zinc silicate-I by DD-r2SCANH with spin-orbit coupling → minimum direct energy gap less the fundamental gap with the dielectric-dependent hybrid DD-r²SCANH 0.00 eV
Lu2In4O9 (P-3c1) by DD-r2SCANH with spin-orbit coupling → minimum direct energy gap less the fundamental gap with the dielectric-dependent hybrid DD-r²SCANH 0.00 eV
RbBiW2O8 (C2/c) by DD-r2SCANH with spin-orbit coupling → minimum direct energy gap less the fundamental gap with the dielectric-dependent hybrid DD-r²SCANH 0.15 eV
Ca3As2 (P-3m1) by DD-r2SCANH with spin-orbit coupling → minimum direct energy gap less the fundamental gap with the dielectric-dependent hybrid DD-r²SCANH 0.44 eV
cesium tellurite (P321) by DD-r2SCANH with spin-orbit coupling → minimum direct energy gap less the fundamental gap with the dielectric-dependent hybrid DD-r²SCANH 0.17 eV
benitoite-type BaSnSi3O9 by DD-r2SCANH with spin-orbit coupling → minimum direct energy gap less the fundamental gap with the dielectric-dependent hybrid DD-r²SCANH 0.23 eV
Rb2CaSnO4 (P21/m) by DD-r2SCANH with spin-orbit coupling → minimum direct energy gap less the fundamental gap with the dielectric-dependent hybrid DD-r²SCANH 0.02 eV
BaPb(CO3)2 (Pmm2) by DD-r2SCANH with spin-orbit coupling → minimum direct energy gap less the fundamental gap with the dielectric-dependent hybrid DD-r²SCANH 0.33 eV
LiAl7Si2N10 (P21) by DD-r2SCANH → minimum direct energy gap less the fundamental gap with the dielectric-dependent hybrid DD-r²SCANH 0.04 eV
Cs2LiAuCl6 (I4/mmm) by DD-r2SCANH with spin-orbit coupling → minimum direct energy gap less the fundamental gap with the dielectric-dependent hybrid DD-r²SCANH 0.23 eV
cubic sodium tetraselenophosphate (I-43m) by DD-r2SCANH with spin-orbit coupling → minimum direct energy gap less the fundamental gap with the dielectric-dependent hybrid DD-r²SCANH 0.00 eV
Hg3Te2I2 (C2) by DD-r2SCANH with spin-orbit coupling → minimum direct energy gap less the fundamental gap with the dielectric-dependent hybrid DD-r²SCANH 0.01 eV